{"formula": "K3NpS4", "sg": "P2/c", "xc": "r²SCAN+rVV10 shifted to the HSE06 gap", "calculated onset above band gap [eV]": 0.06, "onset of direct absorption at 10 per μm [eV]": 1.33, "direct absorption at 589 nm [per μm]": 10, "efficiency of an ideal solar cell 0.5 μm thick by direct absorption [%]": 31.0}
{"formula": "trigonal CsLiO4Se", "sg": "P31c", "xc": "r²SCAN shifted to the HSE06 gap", "onset of direct absorption at 1 per μm [eV]": 7.03, "calculated onset above band gap [eV]": 0.88, "onset of direct absorption at 10 per μm [eV]": 7.32, "direct absorption at 589 nm [per μm]": 0.00, "efficiency of an ideal solar cell 0.5 μm thick by direct absorption [%]": 0.0}
{"formula": "tetragonal AuCu2Ni", "sg": "P4/mmm", "xc": "r2SCAN", "electrons per atom (filled shells, Ni 3d)": 9.0, "band centre from the Fermi level (filled shells, Ni 3d) [eV]": -1.33, "electrons per atom (filled shells, Cu 3d)": 9.8, "band centre from the Fermi level (filled shells, Cu 3d) [eV]": -2.68, "electrons per atom (filled shells, Au 5d)": 9.7, "band centre from the Fermi level (filled shells, Au 5d) [eV]": -4.90}
{"formula": "trigonal Fe2Ni7", "sg": "P-31m", "xc": "r2SCAN", "interband ε2 (3 eV)": 13, "interband ε2 (5 eV)": 5.0}
{"formula": "monoclinic Mn2PtSe6", "sg": "C2/m", "xc": "r²SCAN+rVV10", "elastic constant (C46) [GPa]": 17.6}
{"formula": "tetragonal B2Se4Sn", "sg": "I422", "xc": "LDA", "volume [Å³ per atom]": 20.1}
{"formula": "triclinic LaN3O3SrTa2", "sg": "P1", "xc": "r2SCAN", "hydrostatic bulk modulus [GPa]": 167}
{"formula": "TmCoSn", "sg": "Pnma", "case": "(101) surface, ending in TmSn over Tm", "xc": "r2SCAN", "work function [eV]": 3.51}
{"formula": "orthorhombic mercury(II) sulfide", "sg": "Fddd", "xc": "r²SCAN+rVV10", "distance to the next valence band [eV]": 0.68}
{"formula": "Ag16In15AlSe16S16", "sg": "C2", "xc": "HSEsol", "calculated band gap [eV]": 1.25}
{"formula": "trigonal Cu2Ga2ScY(11-20)", "sg": "P-3m1", "case": "4.2 Å thick layer", "xc": "r²SCAN+D3(BJ)-ATM", "density of states within about 0.2 eV of the Fermi level [states/eV per atom]": 0.885}
{"formula": "monoclinic Au2Pd8Ta", "sg": "C2/m", "xc": "r2SCAN", "electrons per atom (filled shells, Ta 5d)": 3.5, "band centre from the Fermi level (filled shells, Ta 5d) [eV]": -3.61, "electrons per atom (filled shells, Pd 4d)": 9.3, "band centre from the Fermi level (filled shells, Pd 4d) [eV]": -2.84, "electrons per atom (filled shells, Au 5d)": 9.7, "band centre from the Fermi level (filled shells, Au 5d) [eV]": -4.22}
{"formula": "UAs", "sg": "Fm-3m", "xc": "PBEsol+SOC", "net moment [μB per atom]": 0.85}
{"formula": "elpasolite Rb2KGaF6", "sg": "Fm-3m", "xc": "HSE06", "calculated least direct gap [eV]": 8.46, "calculated band gap with spin-orbit coupling [eV]": 8.45}
{"formula": "trirutile O6Ta2V", "case": "V 2p3/2 XPS peak", "xc": "r²SCAN+U", "binding energy from the valence band top [eV]": 514.84}
{"formula": "tetragonal Ga2Hf2Nb", "sg": "P4/mbm", "xc": "r2SCAN", "resistivity times mean free path along worst axis [×10⁻¹⁶ Ω m²]": 17.8}
{"formula": "monoclinic germanium(II) sulfide", "sg": "P21/m", "case": "Al dopant on a Ge site, under the most favorable growth conditions for the defect", "xc": "r²SCAN+rVV10 with HSE06 band edges", "remark": "The perfect crystal gains by a distortion that a defect or a carrier set off in another calculation, so it is probably unstable at 0 K, and these numbers are for the undistorted form", "formation energy with Fermi level in mid gap [eV]": 1.27}
{"formula": "orthorhombic AsMn3", "sg": "Cmcm", "xc": "PBEsol+DMFT at 600 K with a fixed double counting", "magnetic ions' share of the states at the poorer edge of the gap by DMFT, taken as 0 if there is no gap or a wide band sets it [%]": 0.00, "mean lasting moment of the Mn atoms by DMFT [μB]": 3.34}
{"formula": "triclinic F5MgMn", "sg": "P-1", "xc": "HSE06", "electronic permittivity": 2.16, "refractive index": 1.47, "birefringence": 0.062, "reflectance below the gap": 0.036, "electronic polarisability [Å³ per formula unit]": 5.79}
{"formula": "trigonal CINPb", "sg": "P3m1", "xc": "optB86b-vdW", "energy of formation [eV per atom]": 0.19}
{"formula": "rhombohedral CdHg4S8Zn3", "sg": "R3m", "xc": "r2SCAN", "mean electron mass [electron masses]": 0.09}
{"formula": "RaO", "sg": "Fm-3m", "case": "(110) surface, 10.0 Å film", "xc": "HSE06", "surface energy [J/m²]": 0.77}
{"formula": "monoclinic Ag2BF6", "sg": "Pm", "xc": "r²SCANh", "volume [Å³ per atom]": 15.9}
{"formula": "orthorhombic Al6PSb5", "sg": "Pmmm", "case": "1.5 GPa", "xc": "LAK", "density of states within about 0.4 eV of the Fermi level [states/eV per atom]": 0.428}
{"formula": "rhombohedral zinc silicofluoride", "sg": "R-3", "xc": "r²SCAN + spin-orbit coupling", "valence spin splitting [meV]": 0.00, "valence spin splitting coefficient α [eV Å]": 0.00, "conduction spin splitting [meV]": 0.00, "conduction spin splitting coefficient α [eV Å]": 0.00}
{"formula": "orthorhombic AsGeSc2", "sg": "Cmcm", "xc": "r2SCAN", "electron phonon coupling lambda": 0.27, "three lowest branches share of lambda [%]": 31, "superconducting temperature [K]": 0.00, "superconducting temperature anisotropic [K]": 0.00, "Sommerfeld coefficient with phonon enhancement [mJ/(K² mol of formula units)]": 3.8, "states of both spins at Fermi level [per eV per atom]": 0.32}
{"formula": "triclinic Br2N3S2V", "sg": "P-1", "xc": "r²SCAN+rVV10", "distance to the next valence band [eV]": 0.22}
{"formula": "Nb3Rh", "sg": "Fm-3m", "xc": "BEEF-vdW", "lowest optical phonon at the zone centre (negative if imaginary) [cm⁻¹]": 165.8}
{"formula": "VNi6Ir2", "sg": "C2/m", "xc": "r2SCAN", "resistivity times mean free path along worst axis [×10⁻¹⁶ Ω m²]": 11.8, "spin polarisation of current [%]": -3}
{"formula": "cubic AuIn2Pd", "sg": "Fm-3m", "xc": "LDA (VWN)", "density of states within about 0.2 eV of the Fermi level [states/eV per atom]": 0.271, "mean Fermi velocity [10⁵ m/s]": 10.22}
{"formula": "orthorhombic Ba2InSbSe5", "sg": "Cmc21", "case": "holes", "xc": "HSE06 + spin-orbit coupling", "Seebeck coefficient at 300 K (doping 1e+18 per cm³) [μV/K]": 515, "Seebeck coefficient at 300 K (doping 1e+19 per cm³) [μV/K]": 321, "Seebeck coefficient at 300 K (doping 1e+20 per cm³) [μV/K]": 148, "Seebeck coefficient at 300 K (doping 1e+21 per cm³) [μV/K]": 24}
{"formula": "orthorhombic O2Sb2Se", "sg": "Immm", "xc": "PBEsol", "energy of formation [eV per atom]": -0.79}